formula, symmetry, functional, result
B2PN, "R3m, #160", PET-OMAD-S (machine-learned potential), entropy at 298.15 K 31.404 J/(mol K)
Ti-Ta-Rh-Ir compound TiTaRhIr, "I-4m2, #119", r2SCAN, energy above hull 69 meV/atom; cohesive energy 7.01 eV/atom; states at Fermi level 0.80 per eV per atom; unenhanced Sommerfeld coefficient 7.56 mJ/(mol K²); density 14.19 g/cm³; formation energy with spin-orbit coupling -0.709 eV/atom